We ran r2SCAN meta-GGA on Bi1 Gd1 Ni1 [F-43m, #216] and found that its Néel point is 17 K, its mean-field transition temperature T_MF is 23 K, its Curie-Weiss temperature θ_CW is -20 K, its width of the magnon spectrum is 2.1 meV, its largest spin-wave velocity is 1.0 km s⁻¹ and its slowest spin-wave velocity v_sw is 0.71 km s⁻¹. We ran r²SCAN+U+rVV10 on KMgMnCl5 [C2/c] and found that its Néel point is 1.6 K, its mean-field transition temperature T_MF is 2.4 K, its Curie-Weiss temperature θ_CW is -2.8 K, its width of the magnon spectrum is 0.27 meV, its largest spin-wave velocity is 0.18 km s⁻¹ and its slowest spin-wave velocity v_sw is 0.07 km s⁻¹. When Au1 Gd1 O1 S1 [P2221, #17] is calculated with r2SCAN meta-GGA, the Néel point is 4.5 K, the mean-field transition temperature T_MF is 15 K, the Curie-Weiss temperature θ_CW is -25 K, the width of the magnon spectrum is 1.2 meV and the largest spin-wave velocity is 0.32 km s⁻¹. We ran r2SCAN meta-GGA on C1 Sb1 V2 [P63/mmc, #194] (remark: The state that began with all its spins parallel has moments of quite other sizes, and lies 24 meV per spin above this order in r2SCAN, which is far less than in the model. So its spins don't follow the model, and none of these values can be relied on) and found that its Néel point is 300 K, its mean-field transition temperature T_MF is 386 K, its Curie-Weiss temperature θ_CW is -130 K, its width of the magnon spectrum is 343 meV and its largest spin-wave velocity is 76 km s⁻¹. We ran r2SCAN meta-GGA on C3 Cr2 La2 [C2/m, #12] and found that its Néel point is 318 K, its mean-field transition temperature T_MF is 487 K, its Curie-Weiss temperature θ_CW is 184 K and its width of the magnon spectrum is 434 meV. When Ag1 Ge2 Mg1 O6 [C2/c, #15] is calculated with r2SCAN meta-GGA, the Néel point is 47 K, the mean-field transition temperature T_MF is 77 K, the Curie-Weiss temperature θ_CW is -2.8 K, the width of the magnon spectrum is 59 meV, the largest spin-wave velocity is 16 km s⁻¹ and the slowest spin-wave velocity v_sw is 7.0 km s⁻¹. We ran r²SCAN+U on Fe2P2O7·2H2O [P21/c, #14] and found that its Néel point is 11 K, its mean-field transition temperature T_MF is 24 K, its Curie-Weiss temperature θ_CW is 12 K, its width of the magnon spectrum is 5.6 meV, its largest spin-wave velocity is 0.64 km s⁻¹ and its slowest spin-wave velocity v_sw is 0.28 km s⁻¹. We ran r2SCAN meta-GGA on Cs1 Mn1 Sc1 Se3 [Cmcm, #63] and found that its Néel point is 148 K, its mean-field transition temperature T_MF is 315 K, its Curie-Weiss temperature θ_CW is -391 K, its width of the magnon spectrum is 38 meV and its largest spin-wave velocity is 23 km s⁻¹. When PbFe2(AsO4)2(OH)2 [C2/m] is calculated with r²SCAN+U, the Néel point is 34 K, the mean-field transition temperature T_MF is 119 K, the Curie-Weiss temperature θ_CW is -131 K, the width of the magnon spectrum is 12 meV and the largest spin-wave velocity is 5.7 km s⁻¹. Measurements on CuF2·2H2O (C2/m) find a Néel temperature of 10.92 K (fluorine NMR) and a Curie-Weiss temperature of -37 K. When CuF2·2H2O [C2/m] is calculated with r²SCAN+U+rVV10, the Néel point is 15 K, the mean-field transition temperature T_MF is 27 K, the Curie-Weiss temperature θ_CW is -27 K, the width of the magnon spectrum is 14 meV, the largest spin-wave velocity is 8.1 km s⁻¹ and the slowest spin-wave velocity v_sw is 0.61 km s⁻¹. When Al2 Sn1 V6 [C2/m, #12] is calculated with r2SCAN meta-GGA (remark: The state that began with all its spins parallel has lost its moments, and lies 15 meV per spin above this order in r2SCAN, which is far less than parallel spins do in the model. So its spins don't follow the model, and none of these values can be relied on), the Néel point is 436 K, the mean-field transition temperature T_MF is 708 K, the Curie-Weiss temperature θ_CW is -1350 K, the width of the magnon spectrum is 428 meV and the largest spin-wave velocity is 110 km s⁻¹. We ran r2SCAN meta-GGA on Co2 Mg2 P1 [P4/mbm, #127] and found that its Néel point is 586 K, its mean-field transition temperature T_MF is 960 K, its Curie-Weiss temperature θ_CW is 773 K, its width of the magnon spectrum is 819 meV and its largest spin-wave velocity is 43 km s⁻¹. We ran r2SCAN meta-GGA on Ba2 O8 Os1 Pa1 [P-1, #2] and found that its Néel point is 24 K, its mean-field transition temperature T_MF is 90 K, its Curie-Weiss temperature θ_CW is -90 K, its width of the magnon spectrum is 47 meV, its largest spin-wave velocity is 46 km s⁻¹ and its slowest spin-wave velocity v_sw is 3.9 km s⁻¹. We ran r²SCAN+U on Ca6 Mo1 O8 [I4/mmm, #139] and found that its Néel point is 8.0 K, its mean-field transition temperature T_MF is 11 K, its Curie-Weiss temperature θ_CW is -13 K, its width of the magnon spectrum is 3.1 meV, its largest spin-wave velocity is 2.2 km s⁻¹ and its slowest spin-wave velocity v_sw is 1.4 km s⁻¹. When Ir1 O6 Sn1 Sr2 [P21/c, #14] is calculated with r2SCAN meta-GGA, the Néel point is 28 K, the mean-field transition temperature T_MF is 37 K, the Curie-Weiss temperature θ_CW is 6.8 K, the width of the magnon spectrum is 30 meV, the largest spin-wave velocity is 9.0 km s⁻¹ and the slowest spin-wave velocity v_sw is 5.2 km s⁻¹.